DFT results

Co2AuSn2 [P3m1], at 3 GPa by GGA-PBEsol → DOS near EF (about ±0.2 eV) 0.840 states/eV per atom, spin polarization near the Fermi level -13.32 %, maximum site-projected spin moment 0.225 μB
HfNb6Mo2, slab model of the (001) surface, about 9 Å thick, orientation given in the ordered crystal's axes, with vanadium in place of the outermost niobium by MS-B86bl → DOS near EF (about ±0.2 eV) 1.158 states/eV per atom
Ti4In [Immm] by r2SCAN+SOC → DOS near EF (about ±0.2 eV) 1.023 states/eV per atom
Ni2AuIn [#183], (10-10) facet, film thickness 5.8 Å by HSEsol (remark: doubtful) → DOS near EF (about ±0.2 eV) 0.298 states/eV per atom
SrAgIn2Sn [I4mm], (100) surface, 4.6 Å film by GGA-PBEsol → DOS near EF (about ±0.2 eV) 0.553 states/eV per atom
HfNb2WC3 [#160] by GGA-PBEsol → DOS near EF (about ±0.2 eV) 0.402 states/eV per atom
Sn7Si2C [#160] by r²SCAN → DOS near EF (about ±0.2 eV) 0.244 states/eV per atom
WCo8 [I4/mmm] by PBEsol+SOC → DOS near EF (about ±0.2 eV) 1.257 states/eV per atom, maximum site-projected spin moment 1.328 μB, largest magnitude of the atomic orbital moment μL 0.066 μB
SrAg4 [#139] by PBEsol+SOC → DOS near EF (about ±0.2 eV) 0.364 states/eV per atom
TiNbZn2 [#123], -1% [100] uniaxial strain by GGA-PBEsol → DOS near EF (about ±0.2 eV) 0.680 states/eV per atom, mean Fermi velocity ⟨vF⟩ 3.838 10⁵ m/s, total energy per atom referenced to zero strain 0.571 meV/atom, applied uniaxial stress (σ > 0 for tension) -1.210 GPa
ZrSi2 [Cmcm], -3% biaxial strain in the (001) plane by GGA-PBEsol → DOS near EF (about ±0.2 eV) 0.204 states/eV per atom, total energy per atom referenced to zero strain 24.38 meV/atom, mean in-plane stress σ∥ (positive = tensile) -8.348 GPa
TiCrMnAl [#216], (110) facet, film thickness 6.3 Å by DFT-LDA → DOS near EF (about ±0.2 eV) 1.191 states/eV per atom, spin polarization near the Fermi level -17.65 %, maximum site-projected spin moment 3.011 μB
LuZn2Ga [#63] by GGA-PBEsol → DOS near EF (about ±0.2 eV) 0.278 states/eV per atom
Ta4HfW5 [#123] by r2SCAN+rVV10 → DOS near EF (about ±0.2 eV) 0.868 states/eV per atom
ScHfAg4 [#123] by DFT-LDA → DOS near EF (about ±0.2 eV) 0.489 states/eV per atom
In2CoNiSb2 [R3m], +0.5% biaxial strain in the (10-10) plane by DFT-LDA → DOS near EF (about ±0.2 eV) 0.403 states/eV per atom